Simulation summary

Fe₂Co₃Ge (space group P-3m1, trigonal) by SCAN -> formation energy -0.30 eV per atom
ScNi₀.₇₆₂Pt₀.₂₃₈Sn (space group P-62m, hexagonal), configurationally random alloy by r2SCAN meta-GGA -> formation energy -0.74 eV per atom